When Hg2STe (R3m) is calculated with Stillinger-Weber (force field) (remark: without LO-TO splitting), the highest Γ-point phonon frequency is 330 cm⁻¹.
We ran r2SCAN on the CePaC2 (10-14) surface (#166) and found that its γ_surf is 0.90 J m⁻².